- Ta4WMo (P4/mmm): DFT-r2SCAN superconducting gap 0.51 meV, gap spread 78 %, London penetration depth 38 nm, coherence length 140 nm, Sommerfeld coefficient with phonon enhancement 22 mJ/(K² mol of formula units), states of both spins at Fermi level 0.93 per eV per atom
- Sc3NiPt2In3 (P-62m): DFT-r2SCAN superconducting gap 0.22 meV, gap spread 60 %, London penetration depth 62 nm, coherence length 240 nm, Sommerfeld coefficient with phonon enhancement 26 mJ/(K² mol of formula units), states of both spins at Fermi level 0.78 per eV per atom
- shandite-type Ni3Sn2S2 (R-3m): PBEsol+SOC superconducting gap 0.030 meV, London penetration depth 76 nm, coherence length 1700 nm, Sommerfeld coefficient with phonon enhancement 11 mJ/(K² mol of formula units), states of both spins at Fermi level 0.47 per eV per atom, plasma energy 3.1 eV
- gamma-Nb4N3 (I4/mmm, no. 139): DFT-r2SCAN superconducting gap 1.7 meV, gap spread 120 %, London penetration depth 49 nm, coherence length 41 nm, Sommerfeld coefficient with phonon enhancement 11 mJ/(K² mol of formula units), states of both spins at Fermi level 0.35 per eV per atom
- Y2NiZn (P21/m): DFT-r2SCAN superconducting gap 0.19 meV, gap spread 49 %, London penetration depth 81 nm, coherence length 210 nm, Sommerfeld coefficient with phonon enhancement 13 mJ/(K² mol of formula units), states of both spins at Fermi level 0.88 per eV per atom
- rhombohedral elemental phosphorus: DFT-r2SCAN superconducting gap 0.14 meV, gap spread 120 %, London penetration depth 75 nm, coherence length 690 nm, Sommerfeld coefficient with phonon enhancement 0.48 mJ/(K² mol of formula units), states of both spins at Fermi level 0.14 per eV per atom
- Ag3BiSe4 (I-42m, no. 121): PBEsol+SOC superconducting gap 0.13 meV, London penetration depth 110 nm, coherence length 350 nm, Sommerfeld coefficient with phonon enhancement 15 mJ/(K² mol of formula units), states of both spins at Fermi level 0.50 per eV per atom, plasma energy 2.4 eV
- Ti3GaN (Cmcm, no. 63): DFT-r2SCAN superconducting gap 0.041 meV, London penetration depth 62 nm, coherence length 1300 nm, Sommerfeld coefficient with phonon enhancement 9.1 mJ/(K² mol of formula units), states of both spins at Fermi level 0.56 per eV per atom, plasma energy 3.7 eV
- Y5SiS4 (I4/m, no. 87): DFT-r2SCAN superconducting gap 0.019 meV, London penetration depth 46 nm, coherence length 6500 nm, Sommerfeld coefficient with phonon enhancement 11 mJ/(K² mol of formula units), states of both spins at Fermi level 0.33 per eV per atom, plasma energy 5.0 eV
- HfTi2N3 (Immm): DFT-r2SCAN superconducting gap 1.8 meV, gap spread 45 %, London penetration depth 38 nm, coherence length 46 nm, Sommerfeld coefficient with phonon enhancement 10 mJ/(K² mol of formula units), states of both spins at Fermi level 0.40 per eV per atom
- Heusler YAu2In (Fm-3m, no. 225): PBEsol+SOC superconducting gap 0.32 meV, gap spread 60 %, London penetration depth 44 nm, coherence length 300 nm, Sommerfeld coefficient with phonon enhancement 7.2 mJ/(K² mol of formula units), states of both spins at Fermi level 0.42 per eV per atom
- Y3RhAu2In3 (P-62m): PBEsol+SOC superconducting gap 0.070 meV, London penetration depth 71 nm, coherence length 790 nm, Sommerfeld coefficient with phonon enhancement 19 mJ/(K² mol of formula units), states of both spins at Fermi level 0.62 per eV per atom, plasma energy 3.4 eV
- CrB-type ZrAl: DFT-r2SCAN superconducting gap 0.089 meV, London penetration depth 53 nm, coherence length 830 nm, Sommerfeld coefficient with phonon enhancement 4.0 mJ/(K² mol of formula units), states of both spins at Fermi level 0.59 per eV per atom, plasma energy 4.5 eV
- Ta3Sn (Pm-3n): PBEsol+SOC superconducting gap 4.3 meV, gap spread 21 %, London penetration depth 98 nm, coherence length 3.4 nm, Sommerfeld coefficient with phonon enhancement 54 mJ/(K² mol of formula units), states of both spins at Fermi level 1.84 per eV per atom
- Hf6Al2N (Fm-3m, no. 225): PBEsol+SOC superconducting gap 0.59 meV, gap spread 17 %, London penetration depth 120 nm, coherence length 41 nm, Sommerfeld coefficient with phonon enhancement 30 mJ/(K² mol of formula units), states of both spins at Fermi level 0.83 per eV per atom
- Sc2GaN (R-3m, no. 166): DFT-r2SCAN superconducting gap 0.17 meV, gap spread 130 %, London penetration depth 53 nm, coherence length 410 nm, Sommerfeld coefficient with phonon enhancement 7.0 mJ/(K² mol of formula units), states of both spins at Fermi level 0.49 per eV per atom
- LaPdHg (P-62m, no. 189): DFT-r2SCAN superconducting gap 0.14 meV, London penetration depth 71 nm, coherence length 400 nm, Sommerfeld coefficient with phonon enhancement 7.7 mJ/(K² mol of formula units), states of both spins at Fermi level 0.71 per eV per atom, plasma energy 3.5 eV
- Mo3B (Cmcm, no. 63): DFT-r2SCAN superconducting gap 1.5 meV, gap spread 33 %, London penetration depth 61 nm, coherence length 29 nm, Sommerfeld coefficient with phonon enhancement 11 mJ/(K² mol of formula units), states of both spins at Fermi level 0.63 per eV per atom